Calculated properties

Rh4PdPt5 in P4/mmm by r2SCAN => interband ε2 (3 eV) 13, interband ε2 (5 eV) 4.3
GaPt6Mg5 in Immm, orthorhombic by r2SCAN => interband ε2 (0.5 eV) 41, interband ε2 (0.75 eV) 21, interband ε2 (1 eV) 21, interband ε2 (1.25 eV) 19, interband ε2 (1.5 eV) 18, interband ε2 (2 eV) 16
Pt3Rh in P4/mmm, tetragonal by r2SCAN => interband ε2 (3 eV) 12, interband ε2 (5 eV) 4.4
ZnTi4GeC2 in P-6m2, hexagonal by r2SCAN => interband ε2 (3 eV) 12, interband ε2 (5 eV) 11
beta-MoGe2 in I4/mmm by r2SCAN => interband ε2 (3 eV) 44, interband ε2 (5 eV) 14
Sc8MgS4 in I4/m, tetragonal by r2SCAN => interband ε2 (3 eV) 7.7, interband ε2 (5 eV) 5.6
Nb2Ge in I4/mmm, tetragonal by r2SCAN => interband ε2 (0.5 eV) 85, interband ε2 (0.75 eV) 50, interband ε2 (1 eV) 39, interband ε2 (1.25 eV) 30, interband ε2 (1.5 eV) 32, interband ε2 (2 eV) 22
InNi2Y4Ge4 in C2/m, monoclinic by r2SCAN => interband ε2 (3 eV) 15, interband ε2 (5 eV) 8.6